DFT results

- Fe4TiZn (space group F-43m): PBEsol+DMFT electronic heat capacity coefficient γ 71.28 mJ/(mol K²)